Computed values

With PBEsol, we obtain for Nb$_{3}$WFe$_{2}$ (P4/mmm) a cell volume (Z = 1) of 89.26 Å³ and a volume per atom of 14.88 Å³.

Calculations on L10 PtFe (P4/mmm) with PBEsol (remark: not the ground state) yield a cell volume (2 atoms) of 26.63 Å³.

Calculations on Li2PdCu9 (P-3m1) with PET-OMat-S (machine-learned potential) yield a cell volume (12 atoms) of 146.8 Å³.

With r2SCAN, we obtain for Pb6S5Se (C2/m) a cell volume (24 atoms) of 650.9 Å³.

Calculations on ZnSiO3 (Imm2) with PBEsol yield a cell volume (20 atoms) of 174.7 Å³.

Calculations on Ca3Nb2O8 (C2/m) with PBEsol yield a cell volume (Z = 2) of 373.8 Å³.

Calculations on In$_{2}$Ga$_{3}$Al$_{2}$P$_{7}$ (R3m) with MACE-MPA-0 (machine-learned potential) yield a cell volume (hexagonal axes, 42 atoms) of 942.7 Å³ and a volume per atom of 22.45 Å³.

With r2SCAN, we obtain for Co$_{6}$Ir (C2/m) a cell volume of 161.1 Å³, a number of atoms in the cell of 14 and a volume per atom of 11.51 Å³.

With PBEsol, we obtain for FrRb$_{2}$Ag$_{3}$Sb$_{2}$ (R$\bar{3}$m) a cell volume (hexagonal axes) of 806.0 Å³, a number of formula units Z of 3 and a volume per atom of 33.58 Å³.

Calculations on CaCu5-type YNi$_{5}$ with AM05 yield a cell volume (6 atoms) of 77.98 Å³ and a volume per atom of 13.00 Å³.

With PBEsol, we obtain for RuNiSi4 (R-3m) a cell volume (hexagonal axes, 18 atoms) of 250.3 Å³.

Calculations on PuPt2 (Fd-3m) with rMS-RPBEl yield a cell volume (24 atoms) of 438.7 Å³ and a volume per atom of 18.28 Å³.